Computed values

[r2SCAN+rVV10 with HSE06 band edges] bilayer with PbI₂ on top of BiOBr: Ec(top layer) - Ec(bottom layer) = 0.601 eV
[r2SCAN+rVV10] Y3As2Te in P-3m1: G-modulus = 51.5 GPa, tensile modulus = 127 GPa, ν = 0.23, density = 5.81 g/cm^3, bulk modulus B = 77.5 GPa, elastic anisotropy index Aᵁ = 0.71
[DFT-r2SCAN] Fe₂Co in I4/mmm: unit-cell edge length a = 2.830 Å, c-axis lattice parameter = 8.626 Å, density = 8.203 g/cm^3, mean nearest-neighbor separation = 2.447 Å, shortest interatomic distance d_min = 2.447 Å
[DFT-r2SCAN] Ca₂AuAl₇ in P4̄m2: computed SOC-corrected band gap = 0.00 eV